First-principles data

At the r²SCAN+rVV10 level, rhombohedral PtBi2Se [R-3m, No. 166] shows a bulk modulus of 85 GPa.